First-principles data

Task: estimate the r2SCAN result for columbite-type calcium metaniobate (evaluated at temperature T = 600 K).
Answer: cubic force at classical thermal amplitudes (% of harmonic) 21, 4ph percentage of the scattering rate of heat-carrying modes 13 and percentage contribution of tunneling to thermal conductivity 34

Q: What does r2SCAN give for Ca2ZnF8 [P-1]?
A: The abs(C_Q) for Zn is 16.0 MHz and the position of the highest-frequency peak in the zinc NQR spectrum is 4.33 MHz.

Q: What does r²SCAN+SOC give for holes in iridium(III) bromide (IrBr3) [C2/m]?
A: The S at carrier concentration 1e+18 cm⁻³ and T = 900 K is 796 μV K⁻¹, the S at carrier concentration 1e+19 cm⁻³ and T = 900 K is 599 μV K⁻¹, the S at carrier concentration 1e+20 cm⁻³ and T = 900 K is 401 μV K⁻¹ and the S at carrier concentration 1e+21 cm⁻³ and T = 900 K is 200 μV K⁻¹.

Task: estimate the r²SCAN with HSE06 band edges result for YSi on Si (110), with Al segregation (remark: this method failed its lab check).
Answer: E_c − E_F at the interface 0.69 eV and E_F − E_v at the interface 0.43 eV

Task: estimate the PBEsol result for ReRh2 [Cmcm] (-1% (010) biaxial strain).
Answer: cell volume per atom 13.5 Å³ per atom

Q: What does r2SCAN give for AlZr3N5 [C2/m]?
A: The heat of formation is -1.73 eV atom⁻¹.

Task: estimate the HSE06 result for an Al substitutional on Zn (Al(Zn)) in Rh2NiZn4 [I4/mmm] (substituted fraction x = 1/16) (remark: doubtful: it includes the strain energy of another functional's geometry).
Answer: substitutional energy -1.23 eV

Task: estimate the r²SCAN+SOC result for holes in LiBa2AlS4 [P21/m].
Answer: S at carrier concentration 1e+18 cm⁻³ and T = 900 K 712 μV K⁻¹, S at carrier concentration 1e+19 cm⁻³ and T = 900 K 513 μV K⁻¹, S at carrier concentration 1e+20 cm⁻³ and T = 900 K 317 μV K⁻¹ and S at carrier concentration 1e+21 cm⁻³ and T = 900 K 136 μV K⁻¹

Task: estimate the HSE06+SOC result for Ba3SnP3 [P21/c].
Answer: undoped Seebeck coefficient at 900 K 333 μV K⁻¹

Task: estimate the HSE06 result for CoNi2CuSn4 [P3m1] (+3.38% shear, axes [0001] and [11-20]).
Answer: calculated band gap 0.00 eV

Q: What does r2SCAN give for YAuS2 [R-3m]?
A: The mass density is 5.445 g/cm3, the average nearest-neighbour interatomic distance is 2.398 Å, the lattice parameter a is 4.097 Å, the c is 22.03 Å and the mean S-site bond distance (CN = 4) is 2.628 Å.

Q: What does r2SCAN give for YNb2Mn9 [C2/m]?
A: The C11 is 190 GPa, the C12 is 27.5 GPa, the C13 is 36.2 GPa, the C22 is 213 GPa, the C23 is 12.0 GPa and the C33 is 188 GPa.